Calculated properties

C2CaRu2 [#70] by optB88-vdW → unit-cell volume 550.8 Å³, number of formula units Z 8, volume per atom 13.77 Å³